Crystal	Space group	Theory	r2SCAN-calculated gap in the absence of spin-orbit effects [eV]
Ba3PdSn2O9	P-3m1	r2SCAN	0.63